We ran HSE06 on Co substituting for Rh in Zr3Rh2PdAl3 (P31m) (1 in 6) and found that its near-Fermi-level density of states (DOS, window half-width ≈ 0.4 eV) is 0.365 states/eV per atom.